DFT results

Q: What does MACE-MPA-0 (machine-learned potential) give for rhombohedral Ni2PdPt (R-3m, #166)?
A: The unit cell volume (hexagonal axes) is 324.4 Å³, the number of atoms in the cell is 24 and the volume per atom is 13.52 Å³.

Task: estimate the GGA-PBEsol result for hexagonal MoN7W6 (P-6m2, #187).
Answer: volume of the conventional unit cell (14 atoms) 140.6 Å³ and volume per atom 10.04 Å³

Q: What does r²SCAN+rVV10 give for MgZr3N (Pmmm)?
A: The volume of the unit cell (Z = 1) is 94.90 Å³ and the volume per atom is 18.98 Å³.

Task: estimate the r²SCAN result for monoclinic NaO8VW2 (P2, #3).
Answer: unit cell volume (Z = 1) 136.3 Å³

Task: estimate the r²SCAN+U result for tetragonal As2Ni2O8Sr (I4_1cd, #110).
Answer: unit cell volume 1217 Å³, number of formula units Z 8 and volume per atom 11.70 Å³

Q: What does HSE06+D3 give for monoclinic C2N4O4Se3 (C2/c, #15)?
A: The volume of the unit cell is 883.2 Å³ and the number of formula units Z is 4.

Task: estimate the GGA-PBEsol result for tetragonal Al2AsP (P-4m2, #115).
Answer: volume of the conventional unit cell 86.48 Å³ and number of formula units Z 1

Q: What does SCAN give for t-Te?
A: The cell volume V is 101.0 Å³, the number of atoms in the cell is 3 and the volume per atom is 33.66 Å³.

Q: What does HSEsol give for Pb2InCl5 (Amm2)?
A: The cell volume V is 468.6 Å³ and the number of atoms in the cell is 16.

Task: estimate the GGA-PBE result for orthorhombic InO4V (Cmmm, #65).
Answer: cell volume V 139.9 Å³ and number of atoms in the cell 12

Q: What does r²SCAN give for ZnAlB6 (Cmce)?
A: The cell volume V (Z = 8) is 603.5 Å³.

Q: What does r²SCAN give for Zr2Co (I4/mcm)?
A: The cell volume is 221.2 Å³, the number of atoms in the cell is 12 and the volume per atom is 18.43 Å³.

Task: estimate the GGA-PBEsol result for chalcopyrite-type CuN2P.
Answer: unit cell volume 151.6 Å³ and number of formula units Z 4

Q: What does r²SCAN give for CsRhSn4 (I4/mcm)?
A: The conventional cell volume is 773.8 Å³, the number of formula units Z is 4 and the volume per atom is 32.24 Å³.

Q: What does PBE+D3(BJ) give for CuGaI4 (P2/m)?
A: The unit cell volume (Z = 1) is 181.7 Å³ and the volume per atom is 30.28 Å³.

Task: estimate the GGA-PBEsol result for hexagonal CuFe3 (P6_3/mmc, #194).
Answer: cell volume (8 atoms) 85.28 Å³ and volume per atom 10.66 Å³